- Cs₇GaAs₂ [Immm], wavelength: 555, thickness: 200: r2SCAN, for the best-conducting or the mean polarisation ħω_p of the lowest plasmon (most conductive polarisation or polarisation average) 1.57 eV
- HoNiCu₄ [P6̄m2], wavelength: 555, thickness: 200: PBEsol, for the best-conducting or the mean polarisation (remark: above a zero of ε1 at 7.04 eV that is too damped to count) ħω_p of the lowest plasmon (most conductive polarisation or polarisation average) 12.68 eV
- NaThS₂ [R3̄m]: r2SCAN+rVV10, for the best-conducting or the mean polarisation (remark: above a zero of ε1 at 1.58 eV that is too damped to count) ħω_p of the lowest plasmon (most conductive polarisation or polarisation average) 16.08 eV
- Sr₂PdGa [R3m]: r2SCAN, for the best-conducting or the mean polarisation (remark: above a zero of ε1 at 4.32 eV that is too damped to count) ħω_p of the lowest plasmon (most conductive polarisation or polarisation average) 6.82 eV